When K2SiTe5 (I4/mcm) is calculated with r2SCAN+rVV10, the field gradient Vzz (Si) is -0.73 ×10²¹ V/m² and the field gradient's asymmetry (Si) is 0.00.
We ran r2SCAN+rVV10 on La5As4N (I4) and found that its field gradient Vzz (As) is -1.97 ×10²¹ V/m², its field gradient's asymmetry (As) is 0.18, its quadrupole coupling size (As) is 14.8 MHz, its highest NQR line (As) is 7.45 MHz, its field gradient Vzz (N) is -1.28 ×10²¹ V/m² and its field gradient's asymmetry (N) is 0.00.